Calculated properties

Calculations on C14H12InN5O8 (space group Aea2, #41) with r²SCAN+rVV10 yield a 5s orbital population per In atom (occupied states) of 0.6, an In 5s-band center vs. VBM (occupied states) of -5.64 eV, a 5p orbital population per In atom (occupied states) of 0.8, an In 5p-band center vs. VBM (occupied states) of -4.48 eV, a 2p orbital population per C atom (occupied states) of 2.5 and a C 2p-band center vs. VBM (occupied states) of -5.16 eV.